Simulation summary

Crystal & Symmetry & Method & Remark & Result \\
\hline
Ga4MgSn3Sr2 & P-4m2 & r2SCAN & - & unscreened plasma energy of free electrons 4.58 eV; least unscreened plasma energy over polarisations 1.78 eV; lowest plasmon 12.26 eV; plasmonic quality −ε1/ε2 at 633 nm 0.15; sunlight absorbed by an opaque piece 37 %; daylight through a 10 nm film 19 % \\
N2NpSbU & I4mm & r2SCAN & - & energy of formation -1.48 eV per atom \\
Ga2S2Se & I41md & r²SCAN+rVV10 & - & mean electron mass 0.50 electron masses \\
Ag2Ga8Mg & C2/m & r2SCAN & - & colour CIELAB (L*) 87; colour CIELAB (a*) 1; colour CIELAB (b*) -2; colour CIELAB (C*) 2 \\
SrAg2As2 & P4/nmm & r2SCAN & - & states at the Fermi level per eV per atom of its element (Sr 4d) 0.17; states at the Fermi level per eV per atom of its element (Ag 4d) 0.13; states at the Fermi level per eV per atom of its element (As 4s) 0.027; states at the Fermi level per eV per atom of its element (As 4p) 0.58 \\
crystalline TiW deposited on a-HfO2, interfacial oxygen 2 nm⁻² & - & r²SCAN with HSE06 band edges & a learned potential made the glass; doubtful & hole barrier 4.114 eV \\
Cmc21 Ge2ON2(110) on I41/amd ZrSiO4(110) & - & r²SCAN+rVV10 with HSE06 band edges & - & valence offset (film less substrate) 2.01 eV; conduction offset (film less substrate) -0.02 eV \\
CuGa4Pt & P4/mmm & r2SCAN & - & interband ε2 (3 eV) 17; interband ε2 (5 eV) 4.8 \\